Simulation summary

| crystal | symmetry | case | functional | remark | result |
|---|---|---|---|---|---|
| glassy B2O3-Na2O (molar ratio 65:35) | - | - | r²SCAN+rVV10 | a learned potential made the glass | vibrational entropy at 300 K 1.92 k_B per atom; zero-point energy 110 meV/atom |
| Ca2IrAg | P4/mmm | - | DFT (r2SCAN) | - | energy above hull 97 meV/atom; cohesive energy 3.83 eV/atom; states at Fermi level 0.27 per eV per atom; unenhanced Sommerfeld coefficient 2.56 mJ/(mol K²); density 7.17 g/cm³; formation energy with spin-orbit coupling -0.265 eV/atom |
| rhombohedral TiSTe | R-3m | - | PBEsol+DMFT | - | electronic heat capacity coefficient γ 3.171 mJ/(mol K²) |
| trigonal Fe2Ga3 | P-3m1 | - | PBEsol+DMFT | - | electronic heat capacity coefficient γ 50.40 mJ/(mol K²) |
| tetragonal Zr2PdAu3 | P4mm | - | PBEsol+DMFT | - | electronic heat capacity coefficient γ 5.580 mJ/(mol K²) |
| tetragonal WPd6Cu | P4/mmm | - | DFT (r2SCAN) | - | energy above hull 1 meV/atom; cohesive energy 4.66 eV/atom; states at Fermi level 0.42 per eV per atom; unenhanced Sommerfeld coefficient 7.92 mJ/(mol K²); density 12.68 g/cm³; formation energy with spin-orbit coupling -0.101 eV/atom |
| hexagonal Ca3Al4Si2 | P-62m | - | DFT (r2SCAN) | - | energy above hull 22 meV/atom; cohesive energy 3.72 eV/atom; states at Fermi level 0.40 per eV per atom; unenhanced Sommerfeld coefficient 8.37 mJ/(mol K²); density 2.51 g/cm³ |
| tetragonal SrCu11 | I4_1/amd | - | DFT (r2SCAN) | - | energy above hull 22 meV/atom; cohesive energy 3.73 eV/atom; states at Fermi level 0.31 per eV per atom; unenhanced Sommerfeld coefficient 8.9 mJ/(mol K²); density 7.97 g/cm³ |
| Cr2Co3Cu | P4/mmm | - | PBEsol+DMFT | - | electronic heat capacity coefficient γ 26.910 mJ/(mol K²) |
| tetragonal ZnMnO2 | I-42d | - | r²SCAN+U | - | isochoric heat capacity (50 K) 16.8 J/(mol K); isochoric heat capacity (100 K) 37.2 J/(mol K); isochoric heat capacity (200 K) 66.0 J/(mol K); isochoric heat capacity (298 K) 80.8 J/(mol K); isochoric heat capacity (600 K) 94.4 J/(mol K); isochoric heat capacity (1000 K) 97.6 J/(mol K) |
| zinc-blende GeSi | - | - | PBEsol, harmonic, at constant volume | - | harmonic heat capacity at 298 K by PBEsol 43.0 J/(mol K) |
| orthorhombic VNiB | Cmcm | double counting: fixed, bands: pbesol, kelvin: 600 | PBEsol+DMFT at 600 K with a fixed double counting | - | magnetic ions' share of the states at the poorer edge of the gap by DMFT, taken as 0 if there is no gap or a wide band sets it 0.00 %; electronic heat capacity coefficient by DMFT 6.3 mJ/(mol K²) |
| monoclinic Mn2RuSe4 | C2/m | - | DFT (r2SCAN) | - | energy above hull 135 meV/atom; cohesive energy 3.89 eV/atom; states at Fermi level 0.33 per eV per atom; unenhanced Sommerfeld coefficient 5.39 mJ/(mol K²); density 6.46 g/cm³ |
| CuAg2Au8 | C2/m | - | DFT (r2SCAN) | - | energy above hull 18 meV/atom; cohesive energy 3.40 eV/atom; states at Fermi level 0.28 per eV per atom; unenhanced Sommerfeld coefficient 7.2 mJ/(mol K²); density 16.49 g/cm³; formation energy with spin-orbit coupling -0.040 eV/atom |
| tetragonal IrRh3 | I4/mmm | - | PBEsol+DMFT | - | electronic heat capacity coefficient γ 12.292 mJ/(mol K²) |
| tetragonal CaCu2Al2 | I4/mmm | - | DFT (r2SCAN) | - | energy above hull 109 meV/atom; cohesive energy 3.63 eV/atom; states at Fermi level 0.46 per eV per atom; unenhanced Sommerfeld coefficient 5.50 mJ/(mol K²); density 4.02 g/cm³ |
| Au8Al3 with zinc occupying 16 out of 32 gold sites and antimony occupying 2 out of 12 aluminum sites | - | - | DFT (r2SCAN) | it fails the test of stability | volume change on forming from the elements 4.63 %; heat of formation -0.1913 eV/atom; energy above competing phases 0.0997 eV/atom |
| L12 Ni3Si | - | - | DFT (r2SCAN) | - | vibrational entropy (50 K) 4.4 J/(mol K); vibrational entropy (100 K) 22.8 J/(mol K); vibrational entropy (200 K) 66.0 J/(mol K); vibrational entropy (298 K) 100.0 J/(mol K); vibrational entropy (600 K) 165.6 J/(mol K); vibrational entropy (1000 K) 215.6 J/(mol K) |
| tetragonal YbNi2P2 | I4/mmm | - | DFT (r2SCAN) | - | energy above hull 0.0 meV/atom; cohesive energy 4.66 eV/atom; states at Fermi level 0.54 per eV per atom; unenhanced Sommerfeld coefficient 6.40 mJ/(mol K²); density 8.54 g/cm³; formation energy with spin-orbit coupling -1.046 eV/atom |
| hexagonal CrV4S8 | P6_3/mmc | - | DFT (r2SCAN) | - | vibrational entropy (50 K) 10 J/(mol K); vibrational entropy (100 K) 53 J/(mol K); vibrational entropy (200 K) 172 J/(mol K); vibrational entropy (298 K) 273 J/(mol K); vibrational entropy (600 K) 480 J/(mol K); vibrational entropy (1000 K) 642 J/(mol K) |
| rhombohedral V3Ru5CuGe | R3m | element: Ge | a learned potential, harmonic, on a structure that the potential relaxed and DFT didn't | - | ratio of the lowest phonon gap's upper edge to its lower (1 if there is no gap) by a learned potential 1; zero-point energy by a learned potential 37.5 meV per atom; vibrational entropy at 298 K by a learned potential 279 J/(mol K); mean frequency of Ge's vibrations by a learned potential 201 cm⁻¹; root-mean-square displacement of Ge along one axis at 298 K by a learned potential 0.061 Å |
| Mg3La2Co2 | C2/m | (100) surface, 9.9 Å film | PBEsol+DMFT | - | electronic heat capacity coefficient γ 23.863 mJ/(mol K²) |
| AuGa2 with 1/7 substitution of Au atoms by Ni | - | - | DFT (r2SCAN) | - | volume change on forming from the elements -0.298 %; heat of formation -0.241 eV/atom; energy above competing phases 0.0021 eV/atom |
| triclinic Ti2Te3 | P-1 | - | r²SCAN+rVV10 | - | energy above hull 4 meV/atom; cohesive energy 4.33 eV/atom; states at Fermi level 0.35 per eV per atom; unenhanced Sommerfeld coefficient 4.15 mJ/(mol K²); density 6.24 g/cm³; formation energy with spin-orbit coupling -0.859 eV/atom |